Computed values

Q: What does r²SCAN give for BaGeTeO$_{6}$ (No. 149)?
A: The magnetization M is 0.00 μB per atom.

Q: What does revTPSS give for Ti$_{5}$CuBi$_{3}$ (No. 193)?
A: The magnetization M is 0.00 μB per atom.

Q: What does B3LYP give for full-Heusler Cu$_{2}$MnIn?
A: The magnetization M is 1.05 μB per atom.
Experiment gives it a saturation moment per atom of 0.988 μB (Heusler, 0 K).

Q: What does r²SCAN give for Ba$_{5}$CuC$_{2}$O$_{2}$ (No. 12) (remark: the magnetic order is undecided)?
A: The magnetization M is 0.03 μB per atom.

Task: estimate the BEEF-vdW result for CoSeS (Pmn21).
Answer: magnetization M 0.33 μB per atom

Q: What does r²SCAN give for γ-MgH2 (Pbcn)?
A: The magnetization M is 0.00 μB per atom.

Q: What does rev-vdW-DF2 give for PtInSe$_{3}$ (No. 164)?
A: The magnetization M is 0.00 μB per atom.

Q: What does r²SCAN give for Ti$_{5}$VIr$_{2}$ (No. 115)?
A: The magnetization M is 0.00 μB per atom.

Q: What does DFT-LDA give for ordered VS$_{0.5}$SeTe$_{0.5}$ (No. 156)?
A: The magnetization M is 0.01 μB per atom.

Q: What does GGA-PBEsol give for GdCoB$_{2}$ (No. 9)?
A: The magnetization M is 1.75 μB per atom.

Q: What does r²SCAN give for CuMo$_{3}$O$_{10}$·H$_{2}$O (No. 62)?
A: The magnetization M is 0.00 μB per atom.

Task: estimate the r²SCAN result for TaWCoSn (No. 139).
Answer: magnetization M 0.00 μB per atom

Q: What does r2SCAN+rVV10 give for Hg$_{4}$PoS$_{3}$ (No. 215)?
A: The magnetization M is 0.00 μB per atom.

Task: estimate the r²SCAN result for Zr2Fe17 (P63/mmc).
Answer: magnetization M 2.22 μB per atom

Q: What does HSE give for TiSn(BO3)2 (R-3)?
A: The magnetization M is 0.00 μB per atom.

Task: estimate the r²SCAN result for Sc$_{4}$C$_{2}$SBrCl (No. 186).
Answer: magnetization M 0.00 μB per atom

Task: estimate the r²SCAN result for AgMnCrS$_{4}$ (No. 74).
Answer: magnetization M 0.86 μB per atom

Task: estimate the r²SCAN result for FeNi$_{9}$Ge$_{2}$ (No. 123).
Answer: magnetization M 0.53 μB per atom

Q: What does HSE give for ordered Ge$_{0.25}$Si$_{0.75}$C (No. 31)?
A: The magnetization M is 0.00 μB per atom.

Q: What does r²SCAN give for Sc$_{3}$IrO$_{7}$ (No. 20)?
A: The magnetization M is 0.00 μB per atom.

Task: estimate the r2SCAN+rVV10 result for K$_{4}$AgBiSe (No. 74).
Answer: magnetization M 0.00 μB per atom

Task: estimate the r2SCAN+rVV10 result for Sr$_{3}$Pa$_{2}$PuP$_{6}$ (No. 12).
Answer: magnetization M 0.47 μB per atom

Q: What does r²SCAN give for Li3Sc2US6 (C2/m, No. 12)?
A: The magnetization M is 0.25 μB per atom.

Task: estimate the AM05 result for Mn$_{3}$Pt (No. 221) (+3% biaxial strain in the (110) plane).
Answer: magnetization M 0.46 μB per atom